{"formula": "W2Sn2S7Se", "sg": "Cm", "xc": "PBEsol", "electronic density of states near the Fermi level (within about 0.4 eV) [states/eV per atom]": 0.380}
{"formula": "Ni5Ga3 on InGaAs2(001)", "xc": "r2SCAN", "interface energy [J m-2]": 1.00}